With SevenNet-0 (machine-learned potential), we obtain for NiPtF6 (space group R-3) (+1.5% biaxial strain in the (10-10) plane) a lowest zone-center optical phonon frequency (negative if imaginary) of 121.5 1/cm.
Calculations on 1T-hafnium diselenide (-2.4% strain along [11$\bar{2}$0], no Poisson relaxation) with rev-vdW-DF2 yield a lowest zone-center optical phonon frequency (negative if imaginary) of 92.63 1/cm.
Calculations on orthorhombic Au$_5$Nb (space group Cmmm) with DFT (PBEsol) yield a lowest zone-center optical phonon frequency (negative if imaginary) of 62.58 1/cm.
Calculations on tetragonal C$_4$CaS$_4$ (space group I4$_1$/amd) with r2SCAN meta-GGA yield a lowest zone-center optical phonon frequency (negative if imaginary) of -45.79 1/cm, an average ε$_∞$ of 5.031 and a direction-averaged n(0) of 2.243.
With HISS, we obtain for orthorhombic GaNi (space group Cmcm) (lattice parameters set to NbGa values) a lowest zone-center optical phonon frequency (negative if imaginary) of 47.16 1/cm.
With r2SCAN meta-GGA, we obtain for orthorhombic ordered Mg$_{0.25}$Zn$_{0.75}$S$_{0.5}$Se$_{0.5}$ (space group Amm2) a lowest zone-center optical phonon frequency (negative if imaginary) of 60.37 1/cm, an average ε$_∞$ of 5.396 and a direction-averaged n(0) of 2.323.
Calculations on monoclinic BaCd$_2$O$_4$Rb$_2$ (space group C2/m) with DFT (PBEsol) yield a lowest zone-center optical phonon frequency (negative if imaginary) of 56.94 1/cm, an average ε$_∞$ of 3.887 and a direction-averaged n(0) of 1.972.
With HSE06 hybrid DFT, we obtain for CaLaNi2Si4 (space group Amm2) a lowest zone-center optical phonon frequency (negative if imaginary) of 112.0 1/cm.
With MACE-MPA-0 (machine-learned potential), we obtain for CaMg5As4 (space group P-3m1) (-4.5% biaxial strain in the (10-10) plane, other dimensions held) a lowest zone-center optical phonon frequency (negative if imaginary) of 70.91 1/cm.
With DFT (PBEsol), we obtain for rhombohedral AsIRa$_2$ (space group R$\bar{3}$m) (-3% strain along [11$\bar{2}$0], no Poisson relaxation) a lowest zone-center optical phonon frequency (negative if imaginary) of 50.47 1/cm.
Calculations on rhombohedral CdCl$_6$Sn (space group R$\bar{3}$) with r2SCAN meta-GGA yield a lowest zone-center optical phonon frequency (negative if imaginary) of 67.16 1/cm.
Calculations on tetragonal CuMg$_2$Si$_2$ (space group P4/mbm) with PET-OMAD-S (machine-learned potential) yield a lowest zone-center optical phonon frequency (negative if imaginary) of 48.50 1/cm.
Calculations on tetragonal AgIr$_7$ (space group P4/mmm) (-1.5% (110) biaxial strain) with r2SCAN meta-GGA yield a lowest zone-center optical phonon frequency (negative if imaginary) of 51.60 1/cm.
With MACE-MPA-0 (machine-learned potential), we obtain for MnPd2Pt9 (space group P4/mmm) a lowest zone-center optical phonon frequency (negative if imaginary) of 56.02 1/cm.
With r2SCAN meta-GGA, we obtain for monoclinic AgBaBiSe$_3$ (space group P2$_1$/m) a lowest zone-center optical phonon frequency (negative if imaginary) of 31.65 1/cm, a mean κ$_{lat}$ (T = 300 K) of 0.805 W m-1 K-1 and a lattice thermal conductivity (κ$_{xx}$ + κ$_{yy}$ + κ$_{zz}$)/3 at 300 K with one isotope per element of 0.806 W m-1 K-1.
With DFT-LDA, we obtain for LiBaN (space group P42/mmc) a lowest zone-center optical phonon frequency (negative if imaginary) of 92.42 1/cm.
With DFT (PBEsol), we obtain for tetragonal Ag$_2$HgSiTe$_4$ (space group I$\bar{4}$2m) a lowest zone-center optical phonon frequency (negative if imaginary) of 22.78 1/cm.
Calculations on hexagonal As$_2$CuNiSr$_2$ (space group P$\bar{6}$m2) with HISS yield a lowest zone-center optical phonon frequency (negative if imaginary) of 77.19 1/cm.
With r2SCAN meta-GGA, we obtain for Mg6TiO8 (space group Fm-3m) (+0.75% uniaxial strain along [001]) a lowest zone-center optical phonon frequency (negative if imaginary) of 192.3 1/cm.
Calculations on orthorhombic ordered Ta$_{0.4}$Nb$_{0.6}$ (space group Fmmm) with HSEsol yield a lowest zone-center optical phonon frequency (negative if imaginary) of 52.51 1/cm.
Calculations on Ti3InB (space group Pm-3m) with HSE06 hybrid DFT yield a lowest zone-center optical phonon frequency (negative if imaginary) of 157.7 1/cm.
Calculations on cubic AlNbTaTi (space group F$\bar{4}$3m) (lattice parameters set to TiTaMoAl values) with DFT-LDA yield a lowest zone-center optical phonon frequency (negative if imaginary) of 150.2 1/cm.
With r2SCAN meta-GGA, we obtain for triclinic AlCu$_2$S$_3$ScSe (space group P1) a lowest zone-center optical phonon frequency (negative if imaginary) of 64.76 1/cm.
With r2SCAN meta-GGA, we obtain for tetragonal LaPt$_2$ScZn (space group I$\bar{4}$m2) (-1.5% (001) biaxial strain) a lowest zone-center optical phonon frequency (negative if imaginary) of 72.23 1/cm.